DFT results

crystal, space group, theory, result
UIrCP, P4/nmm, r2SCAN, unit cell volume (8 atoms) 122.9 Å³
Al4P3As, Amm2, GFN1-xTB (tight binding), unit cell volume 342.7 Å³; number of formula units Z 2
PtAgCu2, Pmm2, EAM (force field), unit cell volume 54.78 Å³; number of formula units Z 1
ScZrTiFe6, I-4m2, r2SCAN, unit cell volume (Z = 4) 513.7 Å³; volume per atom 14.27 Å³
Ag, Fm-3m, GFN1-xTB (tight binding), unit cell volume 75.65 Å³; number of atoms in the cell 4; volume per atom 18.91 Å³
NaAlGeO4, P6_3, r2SCAN+rVV10, unit cell volume 730.2 Å³; number of atoms in the cell 56
perovskite CdVO3, Pnma, r2SCAN, unit cell volume 211.0 Å³; number of formula units Z 4; volume per atom 10.55 Å³
Sc2V5O8, C222, r2SCAN+U, unit cell volume 319.8 Å³; number of atoms in the cell 30
Cr3FeCo4, Fmm2, MEAM (force field), unit cell volume (Z = 4) 363.8 Å³
MgCdF4, P4/mmm, PBEsol, unit cell volume 69.50 Å³; number of formula units Z 1; volume per atom 11.58 Å³
Pb4SSe2Te, Cmme, r2SCAN, unit cell volume 967.4 Å³; number of atoms in the cell 32
Li2MgF4, Cmmm, HSE06, unit cell volume 144.0 Å³; number of formula units Z 2; volume per atom 10.28 Å³